Simulation summary

| compound | space group | method | result |
|---|---|---|---|
| Al4BSb5 | Imm2 | PET-OMAD-S (machine-learned potential) | unit cell volume 530.8 Å³; number of formula units Z 2; volume per atom 26.54 Å³ |
| InGa2BSb4 | R3m | optB88-vdW | unit cell volume (hexagonal axes, Z = 3) 682.9 Å³ |
| CaZn3O4 | Pm | GGA-PBE | unit cell volume 108.3 Å³; number of formula units Z 1 |
| RbNdTa2O6 | P-1 | r2SCAN meta-GGA | unit cell volume (40 atoms) 664.0 Å³ |